Simulation summary

With r2SCAN+SOC, we obtain for trigonal Ta2Nb2CN (P3m1, No. 156) (-2% biaxial strain in the (0001) plane) a volume per atom of 13.4 Å³ per atom.
With r2SCAN+D3(BJ), we obtain for AsSeCl (P3m1) a volume per atom of 23.9 Å³ per atom.
Calculations on monoclinic LiSbO2 (P21/c, No. 14) with r2SCAN+rVV10 yield a volume per atom of 14.8 Å³ per atom.
With r2SCAN+rVV10, we obtain for trigonal Hg2TeS (P3m1, No. 156) a volume per atom of 30.1 Å³ per atom.
Calculations on tetragonal LiIn5 (P4/mmm, No. 123) with r2SCAN meta-GGA yield a volume per atom of 24.1 Å³ per atom.
Calculations on Hf3C2 (P4/mbm) with DFT (PBEsol) yield a volume per atom of 13.3 Å³ per atom.
Calculations on trigonal GaAl2P3 (P3m1, No. 156) (-2.4% uniaxial strain along [0001]) with GFN1-xTB (tight binding) yield a volume per atom of 21.5 Å³ per atom.
With WC, we obtain for rhombohedral CsYSTe (R3m, No. 160) a volume per atom of 32.5 Å³ per atom.